DFT results

MoIrCo in P2$_{1}$/m, #11 was studied in LDA, where its DOS within ~0.2 eV of E$_{F}$ equals 0.898 states/eV per atom. Within r2SCAN, ScPdAuAl in F-43m, #216 is found to have an E$_{form}$ of -0.84 eV atom⁻¹. Y$_{2}$Ag$_{3}$Zn in Pmm2, #25 was studied in r2SCAN (remark: metallic, and in good metals electrons carry most of the heat), where its K/μ equals 3.48, its longitudinal wave speed c$_{L}$ equals 3.69 km s⁻¹, its speed of sound (transverse waves) equals 1.68 km s⁻¹, its mean acoustic wave velocity equals 1.90 km s⁻¹, its Debye temperature T$_{D}$ equals 203 K and its minimum lattice contribution to the thermal conductivity equals 0.51 W/(m K). Within r2SCAN, Ag$_{3}$GeCl$_{2}$F$_{6}$ in C2/m, #12 is found to have a ħω_p of 1.12 eV, a Fermi velocity v$_{F}$ (rms) of 1.63 ×10⁵ m/s, a ρ·λ of 67.8 ×10⁻¹⁶ Ω m², an ω$_{p}$,min of 0.70 eV, a plasma frequency along the direction where it is highest of 1.53 eV and a ρλ along the most favorable axis of 39.5 ×10⁻¹⁶ Ω m². Within HSE06, as a correction to r2SCAN+rVV10, the (010) surface of Sb3O2F5 in P2/c is found to have an ionization energy of the lowest-energy surface (HSE06) of 7.32 eV and a surface HSE06 electron affinity of 2.36 eV. Within r2SCAN, Y$_{3}$C$_{2}$ in P-3m1, #164 is found to have an electrical resistivity due to phonon scattering at 300 K in the direction of highest conductivity (r²SCAN plus any spin-orbit coupling correction) of 29.15 μΩ·cm. Electrons in Zr2TiNi2Pd2As4 in Pm was studied in HSE06 with spin–orbit coupling, where its (PF/τ)_max (300 K) equals 4.8 ×10¹⁰ W/(m K² s), its (PF/τ)_max (600 K) equals 11 ×10¹⁰ W/(m K² s) and its (PF/τ)_max (900 K) equals 10 ×10¹⁰ W/(m K² s). BaBAsS$_{4}$ in Pnma, #62 (600 K) was studied in r2SCAN+rVV10, where its lattice thermal conductivity (k$_{L}$) equals 0.91 W/(m K), its lattice thermal conductivity κ$_{pure}$ of isotopically pure material equals 0.91 W/(m K), its lattice thermal conductivity at a grain size of 100 nm equals 0.81 W/(m K), its thermal diffusivity due to phonons equals 0.57 mm²/s, its volumetric specific heat at constant volume equals 1.59 MJ/(m³ K) and its heat-capacity-weighted anharmonic linewidth (% of frequency) equals 6.2.